{"formula": "dicopper oxide", "sg": "Pn-3m", "xc": "rev-vdW-DF2", "unit cell volume [Å³]": 78.31, "number of formula units Z": 2}
{"formula": "cubic lead hafnate", "sg": "Pm-3m", "xc": "PBE+U", "volume of the unit cell [Å³]": 72.30, "number of atoms in the cell": 5}
{"formula": "AtCl3", "sg": "Cmc21", "xc": "PET-MAD-S 1.6+D3(BJ) (machine-learned potential)", "remark": "doubtful: it relaxed to a cell whose proportions differ from the given one's by over 8%", "conventional cell volume (Z = 4) [Å³]": 489.7}
{"formula": "La3N2S", "sg": "C2/m", "xc": "DFT (LDA)", "unit cell volume (12 atoms) [Å³]": 239.5, "volume per atom [Å³]": 19.96}
{"formula": "LaZnSi", "sg": "P63/mmc", "xc": "DFT-HSE06", "unit cell volume (Z = 2) [Å³]": 135.5, "volume per atom [Å³]": 22.58}
{"formula": "La2Ni2Zn", "sg": "C2/m", "xc": "DFT-r2SCAN", "volume of the unit cell (Z = 2) [Å³]": 203.4}
{"formula": "stannite Cu2HgSiTe4", "sg": "I-42m", "xc": "r2SCAN+rVV10", "unit cell volume (16 atoms) [Å³]": 441.9}
{"formula": "Na6O2ClBr", "sg": "Cmmm", "xc": "WC", "cell volume V [Å³]": 373.2, "number of atoms in the cell": 20, "volume per atom [Å³]": 18.66}
{"formula": "Ce3P2Te", "sg": "P-3m1", "xc": "DFT-r2SCAN", "unit cell volume [Å³]": 171.4, "number of atoms in the cell": 6, "volume per atom [Å³]": 28.56}
{"formula": "Ra2CdO3", "sg": "Immm", "xc": "r2SCAN+rVV10", "unit cell volume (12 atoms) [Å³]": 240.5, "volume per atom [Å³]": 20.04}
{"formula": "MgZn2O3", "sg": "Cm", "xc": "DFT-PBEsol", "unit cell volume [Å³]": 284.7, "number of atoms in the cell": 24, "volume per atom [Å³]": 11.86}
{"formula": "Y2GaGe2", "sg": "P4/mbm", "xc": "DFT-r2SCAN", "volume of the conventional unit cell (10 atoms) [Å³]": 217.6}